First-principles data

With DFT (r2SCAN), we obtain for Ba2Si3O8 (space group No. 4) an elastic constant (C11) of 97.7 GPa, an elastic constant (C12) of 36.9 GPa, an elastic constant (C13) of 53.6 GPa, an elastic constant (C22) of 106 GPa, an elastic constant (C23) of 32.2 GPa and an elastic constant (C33) of 117 GPa.